Simulation summary

At the DFT-r2SCAN level, C3 Ti4 Zn3 Zr2 [C2/c] shows a mean atomic volume of 14.2 Å³ per atom.